First-principles data

KSrCeCl6 (potassium strontium cerium chloride) (space group No. 163) by r2SCAN+U => magnetic moment 0.11 μ_B/atom
C4H12N2O8SeU (space group No. 12) by r2SCAN with spin–orbit coupling => valence-band spin splitting 0.00 meV, k-linear spin-splitting coefficient of the valence band 0.00 eV Å, magnitude of the conduction-band spin splitting 0.00 meV, spin-splitting coefficient α for conduction electrons 0.00 eV Å
ZrSiC2 (space group No. 186) by PET-OMat-S (machine-learned potential) => lowest zone-centre optic mode frequency (negative when imaginary) 62.74 cm-1
TiRuGe (titanium ruthenium germanide) (space group No. 189) by r2SCAN meta-GGA => width of the photon-energy range with indefinite permittivity 0.00 eV, C* 3, L* 81, a* (CIE 1976 L*a*b*) -3, b* color value (+ yellow, − blue) 1, lowest plasma energy Ep over electric-field directions 2.09 eV
antifluorite magnesium silicide by vdW-DF => longitudinal wave speed cL in a polycrystal 7.692 km s⁻¹, aggregate shear-wave velocity VS 4.874 km s⁻¹, elastic-constant Debye temperature TD 568.2 K [measured: Debye temperature = 398 K]
ScPt2Ga (space group I4/mmm) by r2SCAN meta-GGA => E_form -1.04 eV per atom
La-Pt-Au-Bi compound La3Pt2Au3Bi (space group No. 189), (30-32)-oriented surface by DFT (PBEsol) => γ_surf 0.92 J m⁻²
Pb2(SeO4)F2 (space group No. 15) by r2SCAN meta-GGA => energy above hull (E_hull) 0.0 meV/atom, E_coh 3.92 eV per atom, mass density 7.24 g/cm^3, formation energy per atom including spin-orbit coupling -1.468 eV per atom